DFT results

At the r2SCAN level, Ni2BeP (space group Fm-3m) shows a total magnetic moment per formula unit of 0.00 μ_B.
At the r2SCAN+rVV10 level, AgAl2SbTe2 (space group I-4m2) shows a total magnetic moment per formula unit of 0.00 μ_B.
At the r2SCAN level, CdPd2F6 (space group P21212) shows a total magnetic moment per formula unit of 0.00 μ_B.
At the HSE06 level, KAuBi (space group P6_3/mmc) shows a total magnetic moment per formula unit of 0.41 μ_B.
At the r2SCAN level, Ru12Zn2P7 (space group P-6) shows a total magnetic moment per formula unit of 0.99 μ_B.
At the r2SCAN level, KVO2(SeO3) (space group P2_1/c) shows a total magnetic moment per formula unit of 0.00 μ_B.
According to HSE06+D3, MgSbSe2I (space group P2_1/m) has a total magnetic moment per formula unit of 0.00 μ_B.
At the r2SCAN level, La5Co6 (space group Cmmm) shows a total magnetic moment per formula unit of 0.00 μ_B.
At the r2SCAN level, MnFePt3Ni3 (space group P4mm) (remark: another spin order may be lower) shows a total magnetic moment per formula unit of 10.31 μ_B.
According to HSE06+D3, Ca3AsBr3 (space group Pm-3m) has a total magnetic moment per formula unit of 0.00 μ_B.
At the r2SCAN+rVV10 level, CsInSb4 (space group C2) shows a total magnetic moment per formula unit of 0.00 μ_B.
According to r2SCAN+rVV10, Ag2HgSnTe4 (space group I-42m) has a total magnetic moment per formula unit of 0.00 μ_B.
According to AM05, K2CuFeBr6 (space group P4/mmm) (remark: another spin order may be lower) has a total magnetic moment per formula unit of 4.13 μ_B.
At the r2SCAN level, PtZn2Ga (space group P6_3/mmc) shows a total magnetic moment per formula unit of 0.00 μ_B.
According to r2SCAN, PbNi2O3 (space group Cmmm) (remark: another spin order may be lower) has a total magnetic moment per formula unit of 1.33 μ_B.
At the r2SCAN+rVV10 level, CaAs2O6 (space group P-31m) shows a total magnetic moment per formula unit of 0.00 μ_B.
According to r2SCAN, Ra3Pd2 (space group P6_3/mmc) has a total magnetic moment per formula unit of 0.00 μ_B.
At the LDA+SOC level, Ni2AuZn (space group C2/m) shows a total magnetic moment per formula unit of 0.38 μ_B.
At the PBE level, IrCo3Si4 (space group Pm) shows a total magnetic moment per formula unit of 0.48 μ_B.
According to r2SCAN, Sr24Sb8Po(BO2)(BO3)7 (space group Amm2) has a total magnetic moment per formula unit of 0.00 μ_B.
At the r2SCAN level, LiLa2HO3 (space group Immm) shows a total magnetic moment per formula unit of 0.00 μ_B.
According to HSE06+D3, Ca2Zn2As2Te (space group R-3m) has a total magnetic moment per formula unit of 0.00 μ_B.
According to r2SCAN+rVV10, barium selenide (space group Pm-3m) has a total magnetic moment per formula unit of 0.00 μ_B.
According to r2SCAN, TiMnSb (space group P4/nmm) has a total magnetic moment per formula unit of 0.00 μ_B.